Simulation summary

| crystal | symmetry | system | method | first-shell Ba bond distance (max.) [Å] | strain along the (100) plane normal [%] |
|---|---|---|---|---|---|
| orthorhombic ordered Ba0.5Sr0.5ZrO3 | Amm2 | +2% biaxial strain in the (100) plane | DFT-PBEsol | 3.176 | -1.071 |